First-principles data

| crystal | symmetry | system | method | energy in BEEF-vdW above the mixture of its competing phases [meV per atom] |
|---|---|---|---|---|
| Mg₇Hf(BO₃)₆ | R3̄ | compare: mixture | BEEF-vdW against the same mixture relaxed again | 38 |
| BaTiAs2 | P4/nmm | compare: mixture | BEEF-vdW against the same mixture relaxed again | -1 |
| Heusler ScAu₂In | - | compare: mixture | BEEF-vdW against the same mixture relaxed again | -7 |
| FePd₅ | Cmmm | compare: mixture | BEEF-vdW against the same mixture relaxed again | -5 |